DFT results

Ti5O (C2/c) was studied in r2SCAN meta-GGA, where its r2SCAN work of adhesion to Al(001) equals 3.32 J/m^2 and its r2SCAN wetting ratio with Al(001) equals 1.55.